Computed values

We ran DFT (PBEsol) on SnSi₂O₆ in C2, monoclinic and found that its unit cell volume (18 atoms) is 254.7 Å³.